First-principles data

## VWAsP (Pmn2₁, #31), (010)-oriented surface, 11.4 Å film
r²SCAN+D3(BJ)-ATM results
WF: 4.85 eV

## Sc4Hf2Tc3Al3 (P-3m1), (10-11) surface
r2SCAN results
WF: 3.58 eV

## AgBrCl, neutral Br vacancy in a sheet, 36-atom cell
r2SCAN results
WF: 6.79 eV

## LaPt (Cmcm, #63), (010)-oriented surface, another cut
r2SCAN results
WF: 3.24 eV

## Mg₂Pt₅Ge (Cmmm, #65), (111)-oriented surface
r2SCAN results
WF: 4.69 eV

## LaZn2InAl (I-4m2), (101) surface, ending in half a plane of La over In
r2SCAN results
WF: 3.23 eV

## B2 ScMg (Pm-3m), (111) surface, ending in Sc over Mg
r2SCAN results
WF: 2.96 eV

## Y₂CdIn (Fm3̄m, #225), (111)-oriented surface
r2SCAN results
WF: 3.50 eV

## LaRh₆Ge₄ (P6̄m2, #187), (101̄0)-oriented surface, outermost layer La, subsurface 2 Rh
r2SCAN results
WF: 2.60 eV

## PtAu₃ (P6̄m2, #187), (112̄0)-oriented surface, 7.0 Å film
HSE06 results
WF: 5.05 eV

## PtNiZn₃ (C2/c, #15), (110)-oriented surface, 8.2 Å film
r2SCAN results
WF: 4.49 eV

## Heusler Zr₂TiAl, (100)-oriented surface, outermost layer 2 Zr, subsurface TiAl
r2SCAN results
WF: 3.83 eV

## Nb2V2C3 (C2/m), (001) surface, 14.9 Å film
PBEsol results
WF: 3.83 eV

## SrPdSn₃ (I4mm, #107), (001)-oriented surface, outermost layer half a layer of Sr, subsurface Sn
r2SCAN results
WF: 3.20 eV

## NiCu (C2/m), (001) surface, 7.7 Å film
PBEsol results
WF: 4.47 eV

## VCo3Cu (R-3m), (0001) surface
r2SCAN results
WF: 4.97 eV

## Fe₄Pd₄Ni (I4/mmm, #139), (001)-oriented surface, 3.6 Å film
r2SCAN results
WF: 4.48 eV

## HoCo₄Ni (P6̄m2, #187), (112̄0)-oriented surface
r2SCAN results
WF: 3.95 eV

## antiperovskite Mn3AgN (Pm-3m), (110) surface, ending in MnAgN over 2 Mn
r2SCAN results
WF: 3.74 eV

## MnFe2AuN (P4/mmm), (101) surface, ending in FeAuN over MnFe
r2SCAN results
WF: 4.30 eV

## Yb₂MgSi₂ (P4/mbm, #127), (110)-oriented surface, outermost layer half a layer of Mg, subsurface Yb
r2SCAN results
WF: 3.46 eV

## NiAs-type TiS, (101̄0)-oriented surface, outermost layer S, subsurface 2 Ti
r2SCAN results
WF: 3.94 eV

## DyMg (Pm3̄m, #221), (110)-oriented surface
r2SCAN results
WF: 3.66 eV

## InSb₂Se, 2D sheet
r²SCAN+D4 results
remark: doubtful
WF: 5.49 eV